Calculated properties

| Formula | Space group | measured | Theory | Remark | Result |
|---|---|---|---|---|---|
| LiRa₂AmO₆ | Fm-3m, cubic | - | r²SCAN | - | energy above hull 8 meV/atom; cohesive energy 4.84 eV/atom; density 8.64 g/cm³; formation energy with spin-orbit coupling -2.571 eV/atom |
| Zr₉VO₂₀ | P1, triclinic | - | r2SCAN+U | - | energy above hull 49 meV/atom; density 5.69 g/cm³ |
| RbBa2VF8 | P2/m | - | r2SCAN+U | - | energy above hull 97 meV/atom; density 4.41 g/cm³ |
| gruzdevite (Cu₆Hg₃Sb₄S₁₂) | - | density 5.88 g/cm³ (gruzdevite, calculated from X-ray cell) | r²SCAN | - | energy above hull 16 meV/atom; cohesive energy 3.11 eV/atom; density 5.66 g/cm³; formation energy with spin-orbit coupling -0.296 eV/atom |
| dysprosium chloride (DyCl₃) | Cmcm, orthorhombic | DyCl3 (C2/m): density 3.67 g/cm³ (273 K) | r2SCAN+rVV10 | 4f levels left out | energy above hull 0.0 meV/atom; density 4.76 g/cm³ |
| BiSc₂RuO₈ | Cmmm, orthorhombic | - | r²SCAN | - | energy above hull 37 meV/atom; cohesive energy 5.45 eV/atom; density 6.01 g/cm³; formation energy with spin-orbit coupling -2.130 eV/atom |
| Cs2CuI2Br4 | I4/mmm | - | r2SCAN+rVV10 | - | energy above hull 45 meV/atom; cohesive energy 2.66 eV/atom; density 4.70 g/cm³; formation energy with spin-orbit coupling -1.046 eV/atom |
| C₁₀H₁₁BrClNO₃ | P2₁, monoclinic | - | r2SCAN+rVV10 | - | energy above hull 297 meV/atom; cohesive energy 4.66 eV/atom; density 1.91 g/cm³ |